Computed values

With DFT-r2SCAN, we obtain for Ga16Pt9La2 [Immm, no. 71] a La-5d N(EF) per eV per La atom of 0.45, a La-4f N(EF) per eV per La atom of 0.095, a Pt-5d N(EF) per eV per Pt atom of 0.18, a Ga-4s N(EF) per eV per Ga atom of 0.046 and a Ga-4p N(EF) per eV per Ga atom of 0.28.